Simulation summary

tetragonal sodium cobalt silicate (I-4) by r²SCAN+U -> unit-cell volume 198.1 Å³, number of formula units Z 2
CaRhSi (P4/nmm) by BLYP -> unit-cell volume (Z = 2) 124.1 Å³
SrY2O4 (Fd-3m) by DFT-HSE06 -> unit-cell volume 930.4 Å³, number of formula units Z 8
tetragonal Y2RuZn (P4/mmm) by DFT-r2SCAN -> unit-cell volume 84.84 Å³, number of formula units Z 1